First-principles data

chalcopyrite LiInTe2 [I-42d]; HSE06; net magnetic moment 0.00 μB per formula unit
Hf$_2$MnCo$_3$ [No. 166]; LDA; total spin moment 2.19 μB per formula unit
NiNb2O6 [Pbcn]; r2SCANh; magnetic moment 2.00 μB/formula unit
lithium manganese(III) oxide [No. 2]; SCAN; total spin moment per formula unit 0.00 μB
pseudo-hollandite TlCr$_5$Se$_8$; PBEsol; magnetic moment 3.00 μB per formula unit
V2TaNbO8 [C222]; SCAN (remark: another spin order may be lower); magnetic moment 3.98 μB per formula unit
HoOI [P4/nmm]; r2SCAN+rVV10 (remark: 4f moments left out); magnetic moment per formula unit 0.00 μB
orthorhombic zinc monoarsenide; r²SCAN; total spin moment 0.00 μB per formula unit